Computed values

LaH(CN2) in P21/m by PBEsol → unit cell volume 127.2 Å³, number of formula units Z 2, volume per atom 12.72 Å³
CsRbCl2 in R-3m by r²SCAN+rVV10 → unit cell volume (hexagonal axes, 12 atoms) 457.7 Å³
TiNb5 intermetallic in C2/m by r²SCAN-L → unit cell volume (Z = 2) 215.5 Å³
hafnium titanium phosphide (HfTi3P5) in Cm by r2SCAN → unit cell volume 314.8 Å³, number of atoms in the cell 18
sodium magnesium silicide (Na2MgSi) in P63/mmc by r2SCAN → unit cell volume 186.8 Å³, number of formula units Z 2, volume per atom 23.35 Å³
Li2MgHg intermetallic in F-43m by r2SCAN → unit cell volume 292.0 Å³, number of atoms in the cell 16
PtGeS3 in Pmma by HSE06+D3 → unit cell volume (Z = 2) 203.6 Å³
BaNa2SnS2Se2 in C2 by PBEsol → unit cell volume 441.0 Å³, number of atoms in the cell 16
manganese chromium oxide (MnCr5O16) in P-1 by r²SCAN+U → unit cell volume 301.0 Å³, number of formula units Z 1, volume per atom 13.68 Å³
cesium sodium aluminum chloride (Cs2NaAlCl6) in Fm-3m by PBEsol → unit cell volume 1064 Å³, number of formula units Z 4
Li2BeSbH in R3m by HSE06 → unit cell volume (hexagonal axes) 229.0 Å³, number of formula units Z 3
Sr16Y7Bi8MnO48 in P-1 by r²SCANh → unit cell volume (80 atoms) 1162 Å³, volume per atom 14.53 Å³
nickel beryllium silicide (Ni3Be2Si2) in R-3m by r2SCAN → unit cell volume (hexagonal axes) 219.2 Å³, number of formula units Z 3, volume per atom 10.44 Å³
lanthanum cobalt phosphide (LaCo2P2) in P4/nmm by r2SCAN → unit cell volume (10 atoms) 150.7 Å³, volume per atom 15.07 Å³
Zn4Se2TeS in Pm by SevenNet-0+D3(BJ) (machine-learned potential) → unit cell volume 185.8 Å³, number of formula units Z 1
Ag2InBSe4 in I-4 by r²SCANh → unit cell volume 374.1 Å³, number of atoms in the cell 16
Mg4SO3 in Pm-3m by PBE+D3(BJ) → unit cell volume 94.41 Å³, number of atoms in the cell 8, volume per atom 11.80 Å³
Zr2Ti3Nb in P-6m2 by r2SCAN → unit cell volume 114.7 Å³, number of formula units Z 1
AuBe5 intermetallic in F-43m by r2SCAN → unit cell volume (Z = 4) 226.8 Å³
SrCaZn4Bi4 in C2/m by PBEsol → unit cell volume 551.8 Å³, number of formula units Z 2
NiAs-type TiS by MACE-MPA-0 (machine-learned potential) → unit cell volume (Z = 2) 59.36 Å³
CeNiMg3Al intermetallic in Cmcm by PBEsol → unit cell volume 489.1 Å³, number of atoms in the cell 24
copper zinc germanide (Cu6ZnGe2) in P-62m by r2SCAN → unit cell volume (Z = 1) 114.8 Å³, volume per atom 12.76 Å³
iron telluride (FeTe) in P63/mmc by PBEsol → unit cell volume 69.21 Å³, number of formula units Z 2
potassium lead zinc fluoride (K2PbZnF6) in Fm-3m by optB88-vdW → unit cell volume (40 atoms) 701.9 Å³, volume per atom 17.55 Å³
AuGeAs2 in C2/m by PBEsol → unit cell volume (Z = 2) 156.3 Å³, volume per atom 19.54 Å³
Zn(SeCN)2 in Fdd2 by r2SCAN → unit cell volume 1654 Å³, number of atoms in the cell 56
PdSn4 intermetallic in Ccce by PET-MAD-S 1.6 (machine-learned potential) → unit cell volume 484.1 Å³, number of atoms in the cell 20
strontium yttrium ruthenium germanide (SrYRu2Ge2) in P4mm by AM05 → unit cell volume 127.9 Å³, number of atoms in the cell 6
InGa3AsPSb2 in I212121 by r2SCAN → unit cell volume 847.1 Å³, number of formula units Z 4
Na3PoF in Pm-3m by r²SCAN+rVV10 → unit cell volume 105.1 Å³, number of atoms in the cell 5
GaPO4 in I-4 by PBEsol → unit cell volume 178.6 Å³, number of formula units Z 2